First-principles data

At the r2SCAN level, MgHfCo4 (F-43m) shows an energy above hull of 10 meV/atom, a cohesive energy of 4.66 eV/atom, a states at Fermi level of 1.20 per eV per atom, an unenhanced Sommerfeld coefficient of 16.98 mJ/(mol K²), a density of 9.12 g/cm³ and a formation energy with spin-orbit coupling of -0.162 eV/atom. At the r2SCAN level, CsCrP2S7 (C2, #5) shows an isochoric heat capacity (50 K) of 69 J/(mol K), an isochoric heat capacity (100 K) of 132 J/(mol K), an isochoric heat capacity (200 K) of 204 J/(mol K), an isochoric heat capacity (298 K) of 234 J/(mol K), an isochoric heat capacity (600 K) of 263 J/(mol K) and an isochoric heat capacity (1000 K) of 270 J/(mol K). According to PBEsol+DMFT, the (001) facet of Co2Ag2Cu (C2/m, #12) (5.5 Å thick) has an electronic heat capacity coefficient γ of 133.85 mJ/(mol K²). At the PBEsol+DMFT level, MgHfNi4 (F-43m) shows an electronic heat capacity coefficient γ of 12.348 mJ/(mol K²). According to r2SCAN, HfCrSi (P4/nmm) has an energy above hull of 0.0 meV/atom, a cohesive energy of 5.45 eV/atom, a states at Fermi level of 0.41 per eV per atom, an unenhanced Sommerfeld coefficient of 2.88 mJ/(mol K²), a density of 8.94 g/cm³ and a formation energy with spin-orbit coupling of -0.610 eV/atom. At the r2SCAN level, Y6Ga2S (P21/c, #14) shows an energy above hull of 18 meV/atom, a cohesive energy of 4.56 eV/atom, a states at Fermi level of 0.44 per eV per atom, an unenhanced Sommerfeld coefficient of 9.27 mJ/(mol K²) and a density of 4.80 g/cm³. At the r2SCAN+rVV10 level, C6O3N6 (P63/m, #176) shows an isochoric heat capacity (50 K) of 48 J/(mol K), an isochoric heat capacity (100 K) of 98 J/(mol K), an isochoric heat capacity (200 K) of 164 J/(mol K), an isochoric heat capacity (298 K) of 207 J/(mol K), an isochoric heat capacity (600 K) of 284 J/(mol K) and an isochoric heat capacity (1000 K) of 330 J/(mol K). At the r2SCAN+U level, CrZrSbO6 (P42nm, #102) shows an isochoric heat capacity (50 K) of 15.3 J/(mol K), an isochoric heat capacity (100 K) of 55.8 J/(mol K), an isochoric heat capacity (200 K) of 124.2 J/(mol K), an isochoric heat capacity (298 K) of 163.8 J/(mol K), an isochoric heat capacity (600 K) of 205.2 J/(mol K) and an isochoric heat capacity (1000 K) of 216.9 J/(mol K).